We ran PBEsol on MoRe$_{3}$O$_{12}$ [Im$\bar{3}$m, No. 229] and found that its unit cell volume is 426.6 Å³, its number of atoms in the cell is 32 and its volume per atom is 13.33 Å³.

When ZnPtMg$_{2}$ [Fm$\bar{3}$m, No. 225] is calculated with PBEsol, the cell volume is 255.7 Å³ and the number of formula units Z is 4.

We ran HSE06 on MoTa$_{2}$TiSr$_{2}$O$_{12}$ [P3, No. 143] and found that its volume of the conventional unit cell (18 atoms) is 254.2 Å³ and its volume per atom is 14.12 Å³.

We ran LDA on WO2 [Fm-3m] and found that its volume of the unit cell is 113.3 Å³, its number of atoms in the cell is 12 and its volume per atom is 9.443 Å³.

When InNi$_{2}$Te [Pbcm, No. 57] is calculated with PET-OMat-S (machine-learned potential), the cell volume (16 atoms) is 285.6 Å³.

When SnO2 [Pnma] is calculated with PBEsol, the cell volume V (12 atoms) is 140.8 Å³ and the volume per atom is 11.73 Å³.

When V$_{2}$TiHfN$_{4}$ [P2/m, No. 10] is calculated with SevenNet-l3i5 (machine-learned potential), the cell volume V is 77.54 Å³ and the number of atoms in the cell is 8.

When Al$_{2}$Sc$_{4}$CN [P$\bar{3}$m1, No. 164] is calculated with PBEsol, the cell volume V is 131.7 Å³ and the number of atoms in the cell is 8.

We ran LDA on L12 AgCu$_{3}$ and found that its volume of the unit cell is 49.22 Å³ and its number of atoms in the cell is 4.

We ran HSE06 on rhombohedral CsGeCl$_{3}$ [R3m, No. 160] and found that its unit-cell volume (hexagonal axes, Z = 3) is 509.9 Å³.

We ran r2SCAN+rVV10 on ScAl(OH)6 [R3] and found that its cell volume V (hexagonal axes) is 1284 Å³ and its number of formula units Z is 12.

We ran PBE on LaZn$_{2}$CAs [P4mm, No. 99] and found that its volume of the conventional unit cell is 96.80 Å³ and its number of formula units Z is 1.

We ran GFN1-xTB (tight binding) on GeSi$_{4}$ [I$\bar{4}$m2, No. 119] and found that its unit-cell volume is 448.7 Å³ and its number of formula units Z is 4.

When V4C2SnPb [P-6m2] is calculated with PBEsol, the volume of the unit cell is 108.5 Å³ and the number of formula units Z is 1.

When LaLuAl2O6 [Pm] is calculated with SevenNet-0+D3(BJ) (machine-learned potential), the volume of the unit cell is 120.6 Å³, the number of formula units Z is 1 and the volume per atom is 12.06 Å³.

We ran PBEsol on La4NiPdSn8 [Cm] and found that its unit cell volume is 722.1 Å³ and its number of atoms in the cell is 28.